Calculated properties

At the r2SCAN meta-GGA level, ScRhSnAl4 (P4/mmm) shows a C33 of 197.6 GPa, a C44 of 40.77 GPa, a ν_VRH of 0.283, a longitudinal wave velocity of the polycrystalline aggregate of 5.940 km/s, a transverse sound velocity v_t of the polycrystalline aggregate of 3.269 km/s and a θ_D from the mean sound velocity of 415.1 K.

At the r2SCAN meta-GGA level, HfTi2AuC (P4/mmm, tetragonal) shows an asymmetry parameter of the electric field gradient at Hf of 0.00, a zz component of the Ti electric-field-gradient tensor in its principal axis system of -12.6 ×10²¹ V/m² and an asymmetry parameter of the electric field gradient at Ti of 0.01.

According to r²SCAN+rVV10, Y6SbP2Te3 (C2/m, monoclinic) has a lightness (L*) of 60, a color coordinate a* of 2, a yellowness (b*) of -3 and a CIE 1976 a,b chroma of 4.

According to SevenNet-l3i5 (machine-learned potential), CaSc2Au3 (P4/mmm, tetragonal) has a volume of 21 Å3/atom.

At the r²SCAN+U level, quadruple perovskite YCu3Fe4O12(211) (Im-3, cubic) (terminated by O over CuFe (out of YCuFe2O2), O, O, O and Cu2Fe2O2, from the bulk band edges) shows an E_vac − E_VBM of 6.6 eV.

At the HSE06 + spin-orbit coupling level, CB electrons in La5AgSe8 (I-4, tetragonal) shows a (S²σ/τ)_max at T = 300 K subject to abs(S) ≥ 100 μV/K of 3.1 ×10¹⁰ W/(m K² s) and a (S²σ/τ)_max at T = 600 K subject to abs(S) ≥ 100 μV/K of 9.6 ×10¹⁰ W/(m K² s).

According to r2SCAN meta-GGA, LaPd2In5 (Immm, orthorhombic) has a mean La Bader volume of 25.5 Å3, a mean Pd Bader volume of 22.7 Å3 and a mean In Bader volume of 22.6 Å3.

At the HSE06 + spin-orbit coupling level, CB electrons in CuAu-ordered copper indium telluride (P-4m2, tetragonal) shows a peak thermoelectric power factor per relaxation time at 300 K of 4.3 ×10¹⁰ W/(m K² s), a peak thermoelectric power factor per relaxation time at 600 K of 12 ×10¹⁰ W/(m K² s) and a peak thermoelectric power factor per relaxation time at 900 K of 26 ×10¹⁰ W/(m K² s).

At the r²SCAN+rVV10 level, In2SnBr6 (P-1) shows a volume of 36 Å3/atom.

At the DFT (PBEsol) level, In2TlAl2Sb5 (Imm2, orthorhombic) (at 3 GPa) shows a volume of 31 Å3/atom.

According to r²SCAN+rVV10 shifted to the HSE06 gap, Ba3B2S6 (C2/c) has a static index of refraction (electronic only) of 2.09, a high-frequency relative permittivity of 4.37, a 589 nm refractive index of 2.16, a Δn (long-wavelength limit) of 0.146, a double refraction for 589 nm light of 0.171 and a V-number of 20.

According to r²SCAN + spin-orbit coupling, hole carriers in CuBe2GaS4 (I-42m, tetragonal) has a Seebeck coefficient at 900 K and a carrier concentration of 1e+18 cm⁻³ of 795 uV/K, a Seebeck coefficient at 900 K and a carrier concentration of 1e+19 cm⁻³ of 596 uV/K, a Seebeck coefficient at 900 K and a carrier concentration of 1e+20 cm⁻³ of 399 uV/K and a Seebeck coefficient at 900 K and a carrier concentration of 1e+21 cm⁻³ of 211 uV/K.

According to r²SCAN+rVV10 shifted to the HSE06 gap, Li2MgZrTe4 (P2/m, monoclinic) has a RI at 589 nm (almost normal to the bc plane) of 3.39, an index of refraction along b at a wavelength of 589 nm of 4.29 and a principal refractive index at 589 nm (axis inclined 9° to c) of 4.26.

According to r²SCAN+rVV10 shifted to the HSE06 gap, C8H13Br2NO4 (P2_1, monoclinic) has a principal refractive index at 589 nm (axis inclined 8° to c) of 1.64, an index of refraction along b at a wavelength of 589 nm of 1.68 and a RI at 589 nm (almost normal to the bc plane) of 1.77.

According to band alignment in G0W0 (on r²SCAN's bands), the (110) surface of Bi3AlO6 (Cmc21) (remark: the crystal distorts in a learned potential) has a surface G₀W₀ ionization energy (IE) of the lowest-energy facet of 6.53 eV and a surface electron affinity from one-shot GW of 2.74 eV.

According to r2SCAN meta-GGA, Y4Rh2Cu (R-3m, rhombohedral) has a volume-specific absorption cross-section σ_abs/V of a small sphere in H₂O (400–700 nm) of 22 μm²/μm³ and a volume-specific absorption cross-section σ_abs/V of a small sphere in H₂O (700–1350 nm) of 7.0 μm²/μm³.

At the r²SCAN+rVV10 with HSE06 band edges level, P42/mnm TiO2(101) on P63/mmc MoS2(0001) shows a VBO (TiO2 − MoS2) of -1.48 eV and a CBO (TiO2 − MoS2) of 0.453 eV.

At the r2SCAN meta-GGA level, PdPt6Ge (Fmmm, orthorhombic) shows a PDOS(E_F) of palladium 4d orbitals per eV per atom of Pd of 0.95, a PDOS(E_F) of platinum 5d orbitals per eV per atom of Pt of 1.30, a PDOS(E_F) of germanium 4s orbitals per eV per atom of Ge of 0.085 and a PDOS(E_F) of germanium 4p orbitals per eV per atom of Ge of 0.14.

At the r2SCAN meta-GGA level, Y9In3N2(0001) (P-3m1, trigonal) (terminated by Y3In over N, Y3In and N) shows a surface energy of 1.0 J/m².

According to r2SCAN meta-GGA, ScPd3Pt (C2/m, monoclinic) has a mean Sc Bader volume of 9.8 Å3, a mean Pd Bader volume of 16.8 Å3 and a mean Pt Bader volume of 18.7 Å3.

According to ensemble Monte Carlo (on r²SCAN's valleys corrected by HSE06), wurtzite-stannite copper cadmium germanium sulfide (Pmn2_1, orthorhombic) has an average electron transit velocity for the first 50 nm traveled in a 100 kV/cm field of 2.73 10⁷ cm/s and an electron drift velocity under an applied field of 100 kV/cm of 0.91 10⁷ cm/s.

At the DD-RSH-CAM level, lithium replacing cadmium in BeCdSi2P4 (I-4, tetragonal) shows an acceptor level (0/−1) above E_v of 0.05 eV and an acceptor level (0/−1) below E_c of 2.04 eV.

According to r2SCAN meta-GGA, La2Pt3GaGe4 (P-4m2, tetragonal) has an electronic density of states at the Fermi level N(E_F) of 0.37 per eV per atom.

According to r2SCAN meta-GGA, BaCuTiSe3 (Cmcm, orthorhombic) has an electron effective mass for density of states calculations of 1.5 mₑ, an effective density of states in the conduction band at 300 K of 4.6e+19 per cm³, an energy separation to the next conduction band of the same spin of 0.27 eV, a ΔE from CBM to opposite-spin CBM of 0.52 eV, a hole effective mass m_h* of 2.9 mₑ and a density-of-states mass m_d* for holes of 4.3 mₑ.